{"compound": "ZrSiC2", "space_group": "Cm", "method": "r2SCAN+rVV10", "conventional cell volume [Å³]": 411.6, "number of atoms in the cell": 32}
{"compound": "Mn2MgPbF8", "space_group": "Cmmm", "method": "r2SCAN+U", "unit cell volume [Å³]": 338.4, "number of atoms in the cell": 24}
{"compound": "Ga2In2Bi2Se9", "space_group": "C2/m", "method": "PET-OMat-S+D3(BJ) (machine-learned potential)", "volume of the conventional unit cell [Å³]": 747.0, "number of formula units Z": 2}
{"compound": "InGa5N6", "space_group": "P3m1", "method": "r2SCAN+D3(BJ)+SOC", "unit-cell volume [Å³]": 143.2, "number of atoms in the cell": 12}
{"compound": "Al4CuRu", "space_group": "P4/mmm", "method": "PET-OMat-S (machine-learned potential)", "volume of the conventional unit cell (6 atoms) [Å³]": 101.0}
{"compound": "CdMgTe2", "space_group": "P-4m2", "method": "r2SCAN+rVV10", "unit cell volume [Å³]": 135.9, "number of formula units Z": 1}
{"compound": "MgCu2GeTe4", "space_group": "I-42m", "method": "r2SCAN meta-GGA", "conventional cell volume (Z = 2) [Å³]": 455.1}
{"compound": "AlInZr2", "space_group": "I4/mmm", "method": "PET-OMat-S (machine-learned potential)", "cell volume [Å³]": 166.2, "number of formula units Z": 2}
{"compound": "Fe2Co2Al", "space_group": "R-3m", "method": "HSE06 hybrid DFT", "cell volume (hexagonal axes) [Å³]": 182.5, "number of formula units Z": 3}
{"compound": "B20 NiSi", "method": "SevenNet-l3i5 (machine-learned potential)", "cell volume [Å³]": 91.74, "number of formula units Z": 4, "volume per atom [Å³]": 11.47}
{"compound": "V2AlLiO4", "space_group": "P2/m", "method": "r2SCAN+U", "cell volume (8 atoms) [Å³]": 70.96}
{"compound": "YCaPS", "space_group": "P4/mmm", "method": "TPSS", "conventional cell volume (4 atoms) [Å³]": 91.87}
{"compound": "K2AgAs", "space_group": "Cmcm", "method": "r2SCAN+rVV10", "volume of the unit cell [Å³]": 463.4, "number of atoms in the cell": 16}
{"compound": "ordered Al1.5Ga0.5Se3", "space_group": "Cm", "method": "r2SCAN meta-GGA", "unit cell volume (20 atoms) [Å³]": 558.6, "volume per atom [Å³]": 27.93}
{"compound": "AlRu2YSi", "space_group": "I4mm", "method": "r2SCAN meta-GGA", "conventional cell volume (Z = 2) [Å³]": 173.0}
{"compound": "ZnSn6S7", "space_group": "I-4m2", "method": "DFT-LDA", "volume of the unit cell [Å³]": 728.6, "number of formula units Z": 2}
{"compound": "β-cristobalite AlPO4", "space_group": "F-43m", "method": "r2SCAN meta-GGA", "unit cell volume [Å³]": 420.4, "number of formula units Z": 4}
{"compound": "linzhiite (FeSi2)", "method": "PET-MAD-S 1.6 (machine-learned potential)", "volume of the conventional unit cell [Å³]": 36.24, "number of formula units Z": 1, "volume per atom [Å³]": 12.08}
{"compound": "LiAgS", "space_group": "F-43m", "method": "SevenNet-0 (machine-learned potential)", "cell volume (12 atoms) [Å³]": 221.6}
{"compound": "Mg2CaP2", "space_group": "P-3m1", "method": "r2SCAN+rVV10", "unit cell volume [Å³]": 106.5, "number of atoms in the cell": 5}
{"compound": "ZnAlPS", "space_group": "R3m", "method": "DFT-LDA", "unit cell volume (hexagonal axes, Z = 3) [Å³]": 231.2}
{"compound": "CoPtPd2Si4", "space_group": "Pm", "method": "r2SCAN meta-GGA", "volume of the conventional unit cell (Z = 1) [Å³]": 112.0}
{"compound": "Li2VNbO6", "space_group": "R3", "method": "PET-MAD-S 1.6 (machine-learned potential)", "unit cell volume (hexagonal axes, Z = 3) [Å³]": 299.4, "volume per atom [Å³]": 9.980}
{"compound": "PbSr4Te5", "space_group": "I4/mmm", "method": "r2SCAN+SOC", "cell volume [Å³]": 743.5, "number of atoms in the cell": 20}
{"compound": "Ga4Zr3Hf", "space_group": "Cm", "method": "DFT (PBEsol)", "unit cell volume [Å³]": 297.6, "number of formula units Z": 2, "volume per atom [Å³]": 18.60}
{"compound": "ordered PbS0.25Te0.25Se0.5", "space_group": "P4/mmm", "method": "r2SCAN meta-GGA", "unit cell volume (8 atoms) [Å³]": 242.1}
{"compound": "ordered Cd0.25Hg0.75Se", "space_group": "Pmn21", "method": "r2SCAN meta-GGA", "unit cell volume [Å³]": 472.5, "number of atoms in the cell": 16, "volume per atom [Å³]": 29.53}
{"compound": "MnP-type PdSi", "method": "DFT (PBEsol)", "volume of the conventional unit cell [Å³]": 116.3, "number of atoms in the cell": 8}
{"compound": "Mg4Zn4Te5Se3", "space_group": "Pm", "method": "DFT (PBE)", "unit cell volume [Å³]": 470.2, "number of formula units Z": 1, "volume per atom [Å³]": 29.38}
{"compound": "Au2Sb", "space_group": "Fm-3m", "method": "HSE06 hybrid DFT", "cell volume (Z = 4) [Å³]": 274.3, "volume per atom [Å³]": 22.86}
{"compound": "Os5Ti3Ge2", "space_group": "R-3m", "method": "BEEF-vdW", "volume of the unit cell (hexagonal axes) [Å³]": 435.3, "number of formula units Z": 3, "volume per atom [Å³]": 14.51}
{"compound": "SnTlPm3Sr3N2", "space_group": "R-3m", "method": "r2SCAN+rVV10", "cell volume V (hexagonal axes) [Å³]": 782.7, "number of atoms in the cell": 30, "volume per atom [Å³]": 26.09}